| Formula | Space group | Theory | Result |
|---|---|---|---|
| orthorhombic Y2W3O12 | - | r2SCAN | Y-projected mean phonon frequency 190 cm⁻¹; W-projected mean phonon frequency 202 cm⁻¹; O-projected mean phonon frequency 436 cm⁻¹ |
| KNaS2O7 | P-1 | r2SCAN | K-projected mean phonon frequency 113 cm⁻¹; Na-projected mean phonon frequency 183 cm⁻¹; S-projected mean phonon frequency 667 cm⁻¹; O-projected mean phonon frequency 507 cm⁻¹ |
| CaMnSe2 | #166 | r2SCAN | Ca-projected mean phonon frequency 178 cm⁻¹; Mn-projected mean phonon frequency 113 cm⁻¹; Se-projected mean phonon frequency 128 cm⁻¹ |
| K2BiInI6 | #146 | r²SCAN+rVV10 | K-projected mean phonon frequency 91 cm⁻¹; Bi-projected mean phonon frequency 76 cm⁻¹; In-projected mean phonon frequency 60 cm⁻¹; I-projected mean phonon frequency 57 cm⁻¹ |
| ScCo | Pm-3m | r2SCAN | Sc-projected mean phonon frequency 219 cm⁻¹; Co-projected mean phonon frequency 168 cm⁻¹ |
| Ti2GeSi | #11 | r2SCAN | Ti-projected mean phonon frequency 239 cm⁻¹; Ge-projected mean phonon frequency 193 cm⁻¹; Si-projected mean phonon frequency 341 cm⁻¹ |
| AgMnSnS4 | #74 | r2SCAN | Ag-projected mean phonon frequency 83 cm⁻¹; Mn-projected mean phonon frequency 178 cm⁻¹; Sn-projected mean phonon frequency 132 cm⁻¹; S-projected mean phonon frequency 244 cm⁻¹ |
| CrMoO3 | #148 | r²SCAN+U | Cr-projected mean phonon frequency 311 cm⁻¹; Mo-projected mean phonon frequency 221 cm⁻¹; O-projected mean phonon frequency 479 cm⁻¹ |
| titanite (CaTiSiO5) | #15 | r2SCAN | Ca-projected mean phonon frequency 199 cm⁻¹; Ti-projected mean phonon frequency 310 cm⁻¹; Si-projected mean phonon frequency 579 cm⁻¹; O-projected mean phonon frequency 476 cm⁻¹ |
| Ba2MnTaO6 | #139 | r²SCAN+U | Ba-projected mean phonon frequency 114 cm⁻¹; Mn-projected mean phonon frequency 266 cm⁻¹; Ta-projected mean phonon frequency 179 cm⁻¹; O-projected mean phonon frequency 395 cm⁻¹ |
| Fe5SiB2 | #140 | r2SCAN | Fe-projected mean phonon frequency 230 cm⁻¹; Si-projected mean phonon frequency 360 cm⁻¹; B-projected mean phonon frequency 524 cm⁻¹ |
| Ba3Ta4O12 | #229 | r2SCAN | DOS-weighted average phonon frequency ω_av 320 cm⁻¹; equivalent Debye temperature for the first phonon frequency moment 614 K; maximum phonon gap width Δω_max 0 cm⁻¹; E_ZPE 59.5 meV per atom; specific heat at constant volume at 298 K 0.286 kJ/(kg K) |
| CaMg2Se3 | #71 | r2SCAN | Ca-projected mean phonon frequency 190 cm⁻¹; Mg-projected mean phonon frequency 183 cm⁻¹; Se-projected mean phonon frequency 130 cm⁻¹ |
| orthorhombic LaInO3 | Pnma | r2SCAN | La-projected mean phonon frequency 129 cm⁻¹; In-projected mean phonon frequency 181 cm⁻¹; O-projected mean phonon frequency 369 cm⁻¹ |
| Sr2RhF7 | #14 | r2SCAN | Sr-projected mean phonon frequency 135 cm⁻¹; Rh-projected mean phonon frequency 254 cm⁻¹; F-projected mean phonon frequency 294 cm⁻¹ |
| CuMnCrS4 | #74 | r2SCAN | Cu-projected mean phonon frequency 141 cm⁻¹; Mn-projected mean phonon frequency 221 cm⁻¹; Cr-projected mean phonon frequency 237 cm⁻¹; S-projected mean phonon frequency 271 cm⁻¹ |
| ScPtIn | #189 | r2SCAN | Sc-projected mean phonon frequency 169 cm⁻¹; Pt-projected mean phonon frequency 91 cm⁻¹; In-projected mean phonon frequency 133 cm⁻¹ |
| C3BiH9 | P-1 | r²SCAN+rVV10 | C-projected mean phonon frequency 589 cm⁻¹; Bi-projected mean phonon frequency 71 cm⁻¹; H-projected mean phonon frequency 1543 cm⁻¹ |
| NaNi(SO4)F·2H2O | #11 | r²SCAN+U | Na-projected mean phonon frequency 166 cm⁻¹; Ni-projected mean phonon frequency 225 cm⁻¹; H-projected mean phonon frequency 1713 cm⁻¹; S-projected mean phonon frequency 677 cm⁻¹; O-projected mean phonon frequency 482 cm⁻¹; F-projected mean phonon frequency 299 cm⁻¹ |
| SrLa2Ta2N6 | #139 | r2SCAN | Sr-projected mean phonon frequency 139 cm⁻¹; La-projected mean phonon frequency 128 cm⁻¹; Ta-projected mean phonon frequency 174 cm⁻¹; N-projected mean phonon frequency 442 cm⁻¹ |
| MgFeAlO4 | #91 | r²SCAN+U | Mg-projected mean phonon frequency 356 cm⁻¹; Fe-projected mean phonon frequency 260 cm⁻¹; Al-projected mean phonon frequency 413 cm⁻¹; O-projected mean phonon frequency 480 cm⁻¹ |
| AuOCl | R-3 | r2SCAN | Au-projected mean phonon frequency 145 cm⁻¹; O-projected mean phonon frequency 501 cm⁻¹; Cl-projected mean phonon frequency 184 cm⁻¹ |
| AcTiAsO2 | Cmcm | r2SCAN | DOS-weighted average phonon frequency ω_av 245 cm⁻¹; equivalent Debye temperature for the first phonon frequency moment 470 K; maximum phonon gap width Δω_max 50 cm⁻¹; E_ZPE 45.6 meV per atom; specific heat at constant volume at 298 K 0.284 kJ/(kg K) |
| CsPaOS2 | #11 | r²SCAN+rVV10 | Cs-projected mean phonon frequency 62 cm⁻¹; Pa-projected mean phonon frequency 116 cm⁻¹; O-projected mean phonon frequency 364 cm⁻¹; S-projected mean phonon frequency 210 cm⁻¹ |
| Ba5Zn2(BO3)4F2 | #15 | r2SCAN | Ba-projected mean phonon frequency 100 cm⁻¹; Zn-projected mean phonon frequency 192 cm⁻¹; B-projected mean phonon frequency 892 cm⁻¹; O-projected mean phonon frequency 452 cm⁻¹; F-projected mean phonon frequency 230 cm⁻¹ |
| LBO (LiB3O5) | Pna21 | r2SCAN | Li-projected mean phonon frequency 347 cm⁻¹; B-projected mean phonon frequency 905 cm⁻¹; O-projected mean phonon frequency 590 cm⁻¹ |
| Ruddlesden-Popper Sr3Fe2O6 | #139 | r²SCAN+U | Sr-projected mean phonon frequency 141 cm⁻¹; Fe-projected mean phonon frequency 272 cm⁻¹; O-projected mean phonon frequency 368 cm⁻¹ |
| HfP2 | Pnma | r2SCAN | DOS-weighted average phonon frequency ω_av 235 cm⁻¹; equivalent Debye temperature for the first phonon frequency moment 451 K; maximum phonon gap width Δω_max 28 cm⁻¹; E_ZPE 43.7 meV per atom; specific heat at constant volume at 298 K 0.276 kJ/(kg K) |
| CuGa5Te8 | P-42m | r²SCAN+rVV10 | Cu-projected mean phonon frequency 128 cm⁻¹; Ga-projected mean phonon frequency 159 cm⁻¹; Te-projected mean phonon frequency 109 cm⁻¹ |
| tetragonal BiOCl | - | r²SCAN+rVV10 | Bi-projected mean phonon frequency 100 cm⁻¹; O-projected mean phonon frequency 392 cm⁻¹; Cl-projected mean phonon frequency 153 cm⁻¹ |
| skutterudite RhSb3 | - | r2SCAN | DOS-weighted average phonon frequency ω_av 150 cm⁻¹; equivalent Debye temperature for the first phonon frequency moment 289 K; maximum phonon gap width Δω_max 0 cm⁻¹; E_ZPE 28.0 meV per atom; specific heat at constant volume at 298 K 0.203 kJ/(kg K) |
| TbVO4 | #141 | r2SCAN | Tb-projected mean phonon frequency 137 cm⁻¹; V-projected mean phonon frequency 434 cm⁻¹; O-projected mean phonon frequency 435 cm⁻¹ |